Sn₄PbSe₅ (space group #166) | DFT (PBEsol) | conventional cell volume (hexagonal axes): 801.1 Å³ | number of atoms in the cell: 30
SnCdO₂ (space group #129) | revPBE+D3 | conventional cell volume: 129.7 Å³ | number of atoms in the cell: 8
TlCsI₃ (space group #225) | DFT (PBE) | conventional cell volume: 1989 Å³ | number of formula units Z: 8
ordered Ge₀.₅Si₀.₅O₂ (space group #113) | CHGNet 0.3.0 (machine-learned potential) | conventional cell volume: 106.2 Å³ | number of atoms in the cell: 12 | volume per atom: 8.854 Å³